First-principles data

calcium magnesium silicide (Ca₂MgSi₂) in C2/m | DFT (r2SCAN) | dNN(Si–Si): 2.44 Å | Mg–Si nearest-neighbor distance: 2.73 Å | Ca–Si nearest-neighbor distance: 3.05 Å
potassium yttrium beryllium telluride (KYBeTe₃) in Cmcm | r²SCAN+rVV10 | Be–Te nearest-neighbor distance: 2.47 Å | Y–Te nearest-neighbor distance: 3.04 Å | K–Te nearest-neighbor distance: 3.51 Å